Compound & Symmetry & Method & Remark & Result \\
\hline
Zr$_3$SnO$_8$ & P$\bar{4}$3m & r2SCAN & - & unit cell volume 134.9 Å³; number of atoms in the cell 12 \\
K$_2$ZnTe$_2$ & Imm2 & r2SCAN & - & cell volume 367.6 Å³; number of atoms in the cell 10 \\
Ba$_6$BiB$_3$S$_{12}$ & P2$_1$/c & r2SCAN0 & - & volume of the unit cell (Z = 4) 2281 Å³ \\
AgAuTe & Cmcm & PET-OMat-S (machine-learned potential) & doubtful: it relaxed to a cell whose proportions differ from the given one's by over 8% & unit cell volume 336.8 Å³; number of formula units Z 4 \\
1T-titanium diselenide & - & LDA & - & cell volume V (Z = 1) 60.11 Å³ \\
NbAl$_2$ & Fm$\bar{3}$m & PBEsol & - & conventional cell volume 240.4 Å³; number of atoms in the cell 12 \\
Hf$_3$TaN$_2$ & P2$_1$/m & r2SCAN & - & cell volume V (12 atoms) 176.5 Å³ \\
CsSbSe$_2$ & C2/c & r2SCAN & - & unit cell volume 2599 Å³; number of atoms in the cell 64; volume per atom 40.61 Å³ \\
W2Fe3P & P63/mmc & PBEsol & - & unit cell volume 140.0 Å³; number of atoms in the cell 12 \\
CuScF$_4$ & R$\bar{3}$m & SevenNet-0 (machine-learned potential) & - & cell volume (hexagonal axes, Z = 3) 225.9 Å³; volume per atom 12.55 Å³ \\
NaTmTl4Pb2 & I4/mmm & r2SCAN & - & unit cell volume 439.5 Å³; number of atoms in the cell 16; volume per atom 27.47 Å³ \\
Cr$_2$NbVO$_8$ & P2/m & PBEsol & - & unit cell volume (12 atoms) 120.8 Å³ \\
SiPtO4 & I41md & r2SCAN-L & - & conventional cell volume 228.0 Å³; number of formula units Z 4; volume per atom 9.501 Å³ \\
LiPt(SO$_4$)$_2$ & C2/m & r2SCAN & - & volume of the conventional unit cell 278.9 Å³; number of formula units Z 2 \\
Ba$_2$SrTi$_3$O$_9$ & Cm & rigid-ion Morse (force field) & doubtful & volume of the unit cell (30 atoms) 377.4 Å³ \\
SrRhAuGa$_2$ & P4/nmm & r2SCAN+D3(BJ)-ATM & - & unit cell volume (10 atoms) 199.1 Å³ \\
BaAgInBi & Cmcm & r2SCAN & - & unit cell volume 503.0 Å³; number of formula units Z 4 \\
ErRuO$_4$ & P2$_1$/c & r2SCAN & - & volume of the unit cell (24 atoms) 281.3 Å³; volume per atom 11.72 Å³ \\
InGaAs$_2$ & P3m1 & PET-OMat-S (machine-learned potential) & - & unit cell volume (4 atoms) 107.1 Å³; volume per atom 26.76 Å³ \\
ZnSc$_2$GeO$_6$ & P2$_1$/m & r2SCAN+U & - & cell volume V (20 atoms) 209.0 Å³ \\
C15 ZrCr$_2$ & - & SCAN+rVV10 & - & unit cell volume 351.7 Å³; number of atoms in the cell 24 \\
titanium dioxide (TiO$_2$) & Pnma & PBEsol & - & volume of the conventional unit cell 199.1 Å³; number of formula units Z 4 \\
SrAs & Immm & r2SCAN & - & cell volume V (8 atoms) 262.2 Å³ \\
Ni$_2$Te$_3$Se & P6$_3$mc & r2SCAN+rVV10 & - & unit cell volume 519.6 Å³; number of atoms in the cell 24 \\
Pd4GeSi3 & Pm & PBE & - & unit-cell volume 124.9 Å³; number of formula units Z 1; volume per atom 15.61 Å³ \\
Cs$_2$KRbTe$_2$Se$_4$ & Cm & PBEsol & - & unit-cell volume 692.8 Å³; number of formula units Z 2 \\
CdHf5 & P-62m & PBE & - & cell volume V (Z = 1) 133.7 Å³ \\
PbErCuSe3 & Pnma & r2SCAN & - & cell volume (Z = 4) 574.8 Å³ \\
Sb3O4Cl & P2/c & r2SCAN+rVV10 & - & conventional cell volume 284.8 Å³; number of atoms in the cell 16; volume per atom 17.80 Å³ \\
Ti5B6 & Cmmm & r2SCAN & - & conventional cell volume 220.8 Å³; number of atoms in the cell 22 \\
AgAlS2 & P42/m & PBEsol & - & unit cell volume (Z = 2) 207.8 Å³; volume per atom 25.98 Å³ \\
NaSr2O(PO4) & I4/mcm & r2SCAN & - & unit cell volume 508.3 Å³; number of formula units Z 4 \\